## CaPt2Al2 [I4/mmm]
DFT (r2SCAN) results
unit cell volume (10 atoms): 187.1 Å³

## orthorhombic SnZnLa₂ [Pmm2, no. 25]
DFT-PBEsol results
remark: doubtful: two programs disagree under PBEsol
unit cell volume (4 atoms): 110.1 Å³
volume per atom: 27.53 Å³

## hexagonal ordered Hf₀.₅Ti₀.₅N [P6̄m2, no. 187]
DFT-PBE results
unit cell volume (4 atoms): 42.76 Å³

## triclinic TlCsAs₂F₁₂ [P1̄, no. 2]
PET-MAD-S 1.6 (machine-learned potential) results
unit cell volume: 256.8 Å³
number of formula units Z: 1

## cubic SnSrSe₂ [Fd3̄m, no. 227]
r2SCAN+rVV10 results
unit cell volume: 1866 Å³
number of atoms in the cell: 64
volume per atom: 29.15 Å³

## HfTi3N4 [Pm-3m]
DFT (r2SCAN) results
unit cell volume (8 atoms): 80.88 Å³
volume per atom: 10.11 Å³

## Nd3Cu3Sb4 [R3m]
r2SCAN+rVV10 results
unit cell volume (hexagonal axes): 770.1 Å³
number of atoms in the cell: 30

## trigonal Nb₂Si₃C₅ [P3m1, no. 156]
DFT (r2SCAN) results
unit cell volume (10 atoms): 119.2 Å³
volume per atom: 11.92 Å³

## monoclinic SnZn₂SiO₆ [P2₁/c, no. 14]
rigid-ion Morse (force field) results
unit cell volume: 194.0 Å³
number of formula units Z: 2
volume per atom: 9.698 Å³

## hexagonal Al₃PtHf₃Si₂ [P6̄2m, no. 189]
MACE-MPA-0 (machine-learned potential) results
unit cell volume: 151.4 Å³
number of atoms in the cell: 9
volume per atom: 16.82 Å³

## orthorhombic Ag₂Cr [Cmcm, no. 63]
DFT (r2SCAN) results
remark: not the ground state
unit cell volume: 206.7 Å³
number of atoms in the cell: 12

## cubic Cs₂Te [Fm3̄m, no. 225]
GAM results
unit cell volume: 772.0 Å³
number of formula units Z: 4
volume per atom: 64.33 Å³

## triclinic TaRbOI₃Br [P1, no. 1]
rVV10 results
unit cell volume (7 atoms): 225.7 Å³
volume per atom: 32.25 Å³

## ScZr4In [Cmmm]
PET-MAD-S 1.6 (machine-learned potential) results
unit cell volume (12 atoms): 276.5 Å³

## orthorhombic MoWO₆ [Pmm2, no. 25]
DFT-PBEsol results
unit cell volume: 111.5 Å³
number of formula units Z: 1

## alpha-Zn₃P₂
MACE-MPA-0+D3(BJ) (machine-learned potential) results
unit cell volume: 722.7 Å³
number of atoms in the cell: 40

## monoclinic SnTiSSe₃ [Cm, no. 8]
r2SCAN+D3(BJ) results
unit cell volume: 569.2 Å³
number of formula units Z: 4

## hexagonal GaCuLi₆ [P6̄m2, no. 187]
DFT (LDA) results
unit cell volume: 116.3 Å³
number of formula units Z: 1

## K2Sb2STeSe2 [P1]
PET-OMat-S (machine-learned potential) results
unit cell volume (8 atoms): 287.6 Å³

## monoclinic GdKSiS₄ [P2₁, no. 4]
DFT (r2SCAN) results
unit cell volume: 351.8 Å³
number of formula units Z: 2

## TaZr2W4Al [P4/mmm]
DFT-PBE results
unit cell volume (Z = 1): 141.1 Å³
volume per atom: 17.64 Å³

## trigonal Cd₂PbS₂Se [P3m1, no. 156]
MACE-MPA-0 (machine-learned potential) results
unit cell volume: 180.8 Å³
number of atoms in the cell: 6

## monoclinic Mo₄O₁₁ [Pc, no. 7]
r2SCAN+U results
unit cell volume (30 atoms): 452.4 Å³
volume per atom: 15.08 Å³

## Tm2O3 [C2/m]
DFT-PBEsol results
unit cell volume: 382.2 Å³
number of formula units Z: 6

## Ir3WO8 [Immm]
MACE-MPA-0 (machine-learned potential) results
unit cell volume: 273.6 Å³
number of formula units Z: 2

## rhombohedral Zn₄Mg₃O₇ [R3m, no. 160]
rigid-ion Morse (force field) results
unit cell volume (hexagonal axes): 497.6 Å³
number of formula units Z: 3

## rhombohedral AuAg₃S₂ [R32, no. 155]
DFT (LDA) results
unit cell volume (hexagonal axes, Z = 3): 392.8 Å³

## monoclinic YO₂H₂F [P2₁/m, no. 11]
DFT (r2SCAN) results
unit cell volume (12 atoms): 114.8 Å³
volume per atom: 9.570 Å³

## monoclinic TiBaO₃ [P2₁/m, no. 11]
DFT (r2SCAN) results
unit cell volume (Z = 2): 177.9 Å³

## hexagonal close-packed Y
CHGNet 0.3.0 (machine-learned potential) results
unit cell volume: 65.82 Å³
number of atoms in the cell: 2

## In2RuO5 [P-3c1]
DFT (r2SCAN) results
unit cell volume (Z = 6): 556.3 Å³

## rhombohedral Al₂Co₃Mo₃ [R32, no. 155]
DFT (r2SCAN) results
unit cell volume (hexagonal axes): 317.6 Å³
number of formula units Z: 3
volume per atom: 13.23 Å³